| Compound | Symmetry | System | Method | Energy relative to the unstrained cell [meV/atom] | Mean in-plane stress, positive in tension [GPa] |
|---|---|---|---|---|---|
| Ba2HfS4 | I4/mmm | -1.5% isotropic strain within the (001) plane | SevenNet-0+D3(BJ) (machine-learned potential) | 4.916 | -1.997 |